DFT results

We ran r2SCAN+rVV10 with HSE06 band edges on GaS monolayer contacted by VSe2 (remark: this method failed a lab check: a barrier's change between two contacts, against spectra) and found that its electron Schottky barrier is 1.58 eV and its hole Schottky barrier is 1.69 eV. When Im-3m Nb(100) on P42/mnm MgTa2O6(100) is calculated with r2SCAN+rVV10 with HSE06 band edges (remark: this method failed a lab check: a barrier's change between two metals on one substrate), the electron Schottky barrier is 0.648 eV and the hole Schottky barrier is 3.80 eV. When Sr2Si(001) covered by ZrB12(100) is calculated with r2SCAN+rVV10 with HSE06 band edges (remark: this method failed a lab check: a barrier's change between two metals on one substrate), the electron Schottky barrier is 0.0713 eV and the hole Schottky barrier is 0.721 eV. We ran r2SCAN+rVV10 with HSE06 band edges on I4/mmm In(001) on Fm-3m SrO(100) (remark: this method failed a lab check: a barrier's change between two metals on one substrate) and found that its electron Schottky barrier is 1.59 eV and its hole Schottky barrier is 3.18 eV. When HfS2(0001) covered by MoB2(01-12) is calculated with r2SCAN+rVV10 with HSE06 band edges (remark: this method failed a lab check: a barrier's change between two metals on one substrate), the electron Schottky barrier is 0.247 eV and the hole Schottky barrier is 1.60 eV. We ran r2SCAN+rVV10 with HSE06 band edges on monolayer WS2 on Zn(0001) (remark: this method failed a lab check: a barrier's change between two contacts, against spectra) and found that its electron Schottky barrier is 0.624 eV and its hole Schottky barrier is 1.442 eV. We ran r2SCAN with HSE06 band edges on the ErSi–BP(001) interface (remark: this method failed a lab check: a barrier's change between two contacts on one III–V crystal; this method failed a lab check: a barrier's change between two nitrides or other such compounds on Si or Ge; 4f levels left out) and found that its electron Schottky barrier is 0.868 eV and its hole Schottky barrier is 1.08 eV. When Pm-3m MgPd(110) on Fd-3m Ag2MoO4(110) is calculated with r2SCAN+rVV10 with HSE06 band edges (remark: this method failed a lab check: a barrier's change between two metals on one substrate), the electron Schottky barrier is 1.16 eV and the hole Schottky barrier is 2.34 eV. We ran r2SCAN+rVV10 with HSE06 band edges on R-3m Bi(01-12) on P212121 As2O5(110) (remark: this method failed a lab check: a barrier's change between two metals on one substrate) and found that its electron Schottky barrier is 0.172 eV and its hole Schottky barrier is 3.62 eV. When the ZrB2–GaSb(001) interface is calculated with r2SCAN with HSE06 band edges (remark: this method failed a lab check: a barrier's change between two contacts on one III–V crystal; this method failed a lab check: a barrier's change between two nitrides or other such compounds on Si or Ge), the electron Schottky barrier is 0.54 eV and the hole Schottky barrier is 0.00 eV. We ran r2SCAN+rVV10 with HSE06 band edges on Lu2O3(110) covered by LaS(100) (remark: this method failed a lab check: a barrier's change between two metals on one substrate) and found that its electron Schottky barrier is 1.16 eV and its hole Schottky barrier is 4.55 eV. When rhombohedral Ga2O3(0001) covered by V(110) is calculated with r2SCAN+rVV10 with HSE06 band edges (remark: this method failed a lab check: a barrier's change between two metals on one substrate), the electron Schottky barrier is 0.438 eV and the hole Schottky barrier is 4.20 eV. We ran r2SCAN+rVV10 with HSE06 band edges on α-In2Se3 monolayer (octahedral In down) contacted by TaSe2 (remark: this method failed a lab check: a barrier's change between two contacts, against spectra) and found that its electron Schottky barrier is 0.245 eV and its hole Schottky barrier is 1.29 eV. We ran r2SCAN+rVV10 with HSE06 band edges on P42/mnm RuO2(100) on P41212 MgAs4(100) (remark: this method failed a lab check: a barrier's change between two metals on one substrate) and found that its electron Schottky barrier is 1.09 eV and its hole Schottky barrier is 0.31 eV. We ran r2SCAN+rVV10 with HSE06 band edges on the interface between Pt(001) and B2O3(01−11) and found that its electron Schottky barrier is 4.05 eV. When WO3(001) covered by NbIr3(100) is calculated with r2SCAN+rVV10 with HSE06 band edges (remark: this method failed a lab check: a barrier's change between two metals on one substrate), the electron Schottky barrier is -0.96 eV and the hole Schottky barrier is 2.63 eV.